Calculated properties

Crystal, Space group, Functional, Result
cubic AgW, #221, PBE, cell volume V (2 atoms) 33.21 Å³
monoclinic Na3Mg2SbS6, #12, r2SCAN, unit-cell volume 479.5 Å³; number of formula units Z 2
tetragonal Fe2WO6, #136, r²SCAN+U+rVV10, cell volume V 191.7 Å³; number of formula units Z 2
Ti3PtAu2, P4/mmm, MACE-MPA-0 (machine-learned potential), volume of the conventional unit cell 101.5 Å³; number of formula units Z 1
cubic Cs3KAu4, #221, PET-MAD-S 1.6 (machine-learned potential), unit cell volume 352.9 Å³; number of formula units Z 1; volume per atom 44.11 Å³
orthorhombic NbW2O8, #19, r²SCAN+U, cell volume (Z = 4) 610.3 Å³; volume per atom 13.87 Å³
HfTe4, P21/m, r2SCAN, volume of the unit cell (Z = 2) 355.2 Å³
monoclinic Ba3SrCa4Sn4, #6, r2SCAN, unit cell volume 448.7 Å³; number of formula units Z 1
chalcopyrite copper gallium sulfide, -, r2SCAN, volume of the unit cell 297.4 Å³; number of atoms in the cell 16; volume per atom 18.59 Å³
tetragonal SrCaS4, #125, r2SCAN, unit cell volume 269.9 Å³; number of formula units Z 2
hexagonal ThIr3B2, #191, r2SCAN, unit cell volume 83.64 Å³; number of atoms in the cell 6; volume per atom 13.94 Å³
tetragonal CdZnSe2, #115, r2SCAN, cell volume 102.6 Å³; number of formula units Z 1